rev-vdW-DF2 run on SnTe in Pnma finished: volume of the unit cell (Z = 4) = 257.5 Å³
r²SCAN run on Sr3Cu4Ge4 in Immm finished: conventional cell volume (22 atoms) = 458.9 Å³
LAK run on Ni2CuAl in Pmmm finished: unit cell volume (Z = 1) = 47.00 Å³
DFT-LDA run on ordered Zr0.5Ti0.5O2 in I-4m2 finished: conventional cell volume = 150.1 Å³, number of atoms in the cell = 12, volume per atom = 12.51 Å³
r²SCAN run on Ba3O2Cl in C2/m finished: conventional cell volume = 781.2 Å³, number of atoms in the cell = 24, volume per atom = 32.55 Å³
HSE12s run on TiAl in Pnma finished: volume of the unit cell = 127.0 Å³, number of formula units Z = 4
GGA-PBEsol run on K2TaSCl5 in I4mm finished: unit cell volume (Z = 2) = 476.6 Å³
GGA-PBEsol run on WMoSi4 in P4/nmm finished: conventional cell volume = 159.7 Å³, number of formula units Z = 2, volume per atom = 13.31 Å³
GGA-PBEsol run on ordered In0.8Ga0.2Sb in I-4 finished: unit-cell volume = 667.2 Å³, number of atoms in the cell = 20
HSE run on ZnGaAlSeTe3 in P1 finished: unit-cell volume = 205.8 Å³, number of atoms in the cell = 7
HISS run on NiZrF6 in R-3 finished: cell volume (hexagonal axes, Z = 3) = 383.3 Å³, volume per atom = 15.97 Å³
GGA-PBEsol run on YGaN2 in R-3m finished: cell volume (hexagonal axes, 12 atoms) = 141.7 Å³
r²SCAN run on Ca4Fe3CrO8 in P-42m finished: unit cell volume = 194.9 Å³, number of atoms in the cell = 16, volume per atom = 12.18 Å³
r²SCAN+rVV10 run on Cs2HgTl2Te2 in C2/m finished: cell volume V (Z = 2) = 589.0 Å³
GGA-PBEsol run on Ba2Ca2Cd2AsPBi2 in Cm finished: unit cell volume (20 atoms) = 601.9 Å³, volume per atom = 30.10 Å³
r²SCAN run on A15 Mo3Ir finished: volume of the unit cell = 122.6 Å³, number of formula units Z = 2
GAM run on LiIn2GaI4 in P2/m finished: unit cell volume (Z = 1) = 338.6 Å³, volume per atom = 42.33 Å³
r²SCAN run on CoS2 in P63/mmc finished: conventional cell volume (6 atoms) = 92.88 Å³
r²SCAN+rVV10 run on BaSrZrS4 in I4mm finished: cell volume (Z = 2) = 375.9 Å³
r²SCAN run on LaZrSbO6 in P-31c finished: unit cell volume (18 atoms) = 261.4 Å³, volume per atom = 14.52 Å³
PET-OMAD-S+D3(BJ) (machine-learned potential) run on NaN3 in C2/m finished: cell volume V (Z = 2) = 111.5 Å³, volume per atom = 13.94 Å³
GGA-PBEsol run on AlB2N3 in I-4m2 finished: volume of the unit cell = 87.42 Å³, number of atoms in the cell = 12
GGA-PBEsol run on CdZnSSe in Pmc21 finished: cell volume V = 187.6 Å³, number of atoms in the cell = 8
GGA-PBEsol run on Cs2RbAsF6 in Fm-3m finished: unit-cell volume = 829.5 Å³, number of atoms in the cell = 40